Computed values

crystal; symmetry; method; remark; result
SnTe₄Zn₂; P-42m, #111; HSE06 with spin–orbit coupling; -; "intrinsic electrical conductivity in the a direction divided by the relaxation time at room temperature 0.015 ×10¹⁸ per Ω m s; intrinsic electrical conductivity in the a direction divided by the relaxation time at 600 K 0.35 ×10¹⁸ per Ω m s; intrinsic electrical conductivity in the a direction divided by the relaxation time at 900 K 1.4 ×10¹⁸ per Ω m s; undoped electrical conductivity over relaxation time along the c axis at room temperature 0.026 ×10¹⁸ per Ω m s; undoped electrical conductivity over relaxation time along the c axis at 600 K 0.40 ×10¹⁸ per Ω m s; undoped electrical conductivity over relaxation time along the c axis at 900 K 1.4 ×10¹⁸ per Ω m s"
AsLaP₄; P2₁/m, #11; r2SCAN with spin–orbit coupling; The undoped crystal's own electrons and holes change the coefficient by 10 μV/K or more up to 10¹⁸ per cm³ at 300 K, up to 10¹⁹ at 600 K and up to 10²⁰ at 900 K, and the second set's often at heavier doping and lower temperature too. Those values, of which some even have their sign reversed, hang on the gap, and on giving electrons and holes the same relaxation time. r2SCAN usually makes a gap too narrow. HSE06 gives these bands a gap of 0.63 eV; "intrinsic conductivity normalised by the scattering time τ along the axis of highest σ at room temperature 0.015 ×10¹⁸ per Ω m s; intrinsic conductivity normalised by the scattering time τ along the axis of highest σ at 600 K 0.61 ×10¹⁸ per Ω m s; intrinsic conductivity normalised by the scattering time τ along the axis of highest σ at 900 K 2.6 ×10¹⁸ per Ω m s; undoped conductivity-to-relaxation-time ratio in the second most conductive principal direction at room temperature 0.0094 ×10¹⁸ per Ω m s; undoped conductivity-to-relaxation-time ratio in the second most conductive principal direction at 600 K 0.38 ×10¹⁸ per Ω m s; undoped conductivity-to-relaxation-time ratio in the second most conductive principal direction at 900 K 1.6 ×10¹⁸ per Ω m s"
zirconium monochloride; R-3m, #166; HSE06 with spin–orbit coupling; -; "intrinsic electrical conductivity in the a direction divided by the relaxation time at room temperature 21 ×10¹⁸ per Ω m s; intrinsic electrical conductivity in the a direction divided by the relaxation time at 600 K 28 ×10¹⁸ per Ω m s; intrinsic electrical conductivity in the a direction divided by the relaxation time at 900 K 35 ×10¹⁸ per Ω m s; undoped electrical conductivity over relaxation time along the c axis at room temperature 0.56 ×10¹⁸ per Ω m s"
AsPRh; P2₁/c, #14; r2SCAN with spin–orbit coupling; The undoped crystal's own electrons and holes change the coefficient by 10 μV/K or more up to 10¹⁸ per cm³ at 600 K and up to 10¹⁹ at 900 K, and the second set's often at heavier doping and lower temperature too. Those values hang on the gap, and on giving electrons and holes the same relaxation time. r2SCAN usually makes a gap too narrow. HSE06 gives these bands a gap of 0.87 eV; "undoped σ/τ along the least conducting axis at room temperature 3.4e-05 ×10¹⁸ per Ω m s; undoped σ/τ along the least conducting axis at 600 K 0.036 ×10¹⁸ per Ω m s; undoped σ/τ along the least conducting axis at 900 K 0.51 ×10¹⁸ per Ω m s"
Cu₂GaInS₄; I-4, #82; r2SCAN with spin–orbit coupling; The undoped crystal's own electrons and holes change the coefficient by 10 μV/K or more up to 10¹⁹ per cm³ at 900 K, and the second set's often at heavier doping and lower temperature too. Those values hang on the gap, and on giving electrons and holes the same relaxation time. r2SCAN usually makes a gap too narrow. HSE06 gives these bands a gap of 1.67 eV; "electrical conductivity per relaxation time σ/τ of the undoped material at 600 K 0.0030 ×10¹⁸ per Ω m s; electrical conductivity per relaxation time σ/τ of the undoped material at 900 K 0.071 ×10¹⁸ per Ω m s"
laitakarite (Bi₄Se₃); R-3m, #166; HSE06 with spin–orbit coupling; -; "intrinsic electrical conductivity in the a direction divided by the relaxation time at room temperature 42 ×10¹⁸ per Ω m s; intrinsic electrical conductivity in the a direction divided by the relaxation time at 600 K 42 ×10¹⁸ per Ω m s; intrinsic electrical conductivity in the a direction divided by the relaxation time at 900 K 45 ×10¹⁸ per Ω m s; undoped electrical conductivity over relaxation time along the c axis at room temperature 19 ×10¹⁸ per Ω m s; undoped electrical conductivity over relaxation time along the c axis at 600 K 19 ×10¹⁸ per Ω m s; undoped electrical conductivity over relaxation time along the c axis at 900 K 19 ×10¹⁸ per Ω m s"
antifluorite magnesium silicide; -; HSE06 with spin–orbit coupling; -; "electrical conductivity per relaxation time σ/τ of the undoped material at room temperature 9e-05 ×10¹⁸ per Ω m s; electrical conductivity per relaxation time σ/τ of the undoped material at 600 K 0.056 ×10¹⁸ per Ω m s; electrical conductivity per relaxation time σ/τ of the undoped material at 900 K 0.63 ×10¹⁸ per Ω m s"
LaYZn2As2O2; P4mm; r2SCAN with spin–orbit coupling; The undoped crystal's own electrons and holes change the coefficient by 10 μV/K or more up to 10¹⁸ per cm³ at 900 K, and the second set's often at heavier doping and lower temperature too. Those values hang on the gap, and on giving electrons and holes the same relaxation time. r2SCAN usually makes a gap too narrow. HSE06 gives these bands a gap of 1.49 eV; "intrinsic electrical conductivity in the a direction divided by the relaxation time at 600 K 0.00024 ×10¹⁸ per Ω m s; intrinsic electrical conductivity in the a direction divided by the relaxation time at 900 K 0.015 ×10¹⁸ per Ω m s; undoped electrical conductivity over relaxation time along the c axis at 600 K 3.4e-05 ×10¹⁸ per Ω m s; undoped electrical conductivity over relaxation time along the c axis at 900 K 0.0019 ×10¹⁸ per Ω m s"